DFT results

According to r2SCAN, Y$_2$GaTe (Cmcm) (remark: without scattering by electrons; metallic, and in good metals electrons carry most of the heat; the lattice part leaves out scattering by electrons, so may be too high) has a lattice thermal conductivity along a at 300 K by the Boltzmann equation in r2SCAN of 10.67 W/(m K), a lattice thermal conductivity along b at 300 K by the Boltzmann equation in r2SCAN of 3.61 W/(m K), a lattice thermal conductivity along c at 300 K by the Boltzmann equation in r2SCAN of 10.54 W/(m K), a mean lattice thermal conductivity with one isotope of each element at 300 K by the Boltzmann equation in r2SCAN of 8.45 W/(m K) and a lattice thermal conductivity in its best direction at 300 K by the Boltzmann equation in r2SCAN of 10.67 W/(m K). At the r2SCAN level, BaMnGe$_2$S$_6$ (C2/c) shows an elastic constant (C44) of 23.8 GPa, an elastic constant (C55) of 26.1 GPa, an elastic constant (C66) of 23.4 GPa, an elastic constant (C15) of 2.4 GPa, an elastic constant (C25) of 1.8 GPa and an elastic constant (C35) of 0.3 GPa. At the r2SCAN level, Zr$_{13}$Pt$_2$ (P$\bar{1}$) shows a states at the Fermi level of 1.00 per eV per atom. According to r2SCAN+rVV10, LiMn3S4F2 (P-3m1) (-2% uniaxial strain along [11-20]) (remark: without LO-TO splitting) has a top optical phonon of 388 cm-1.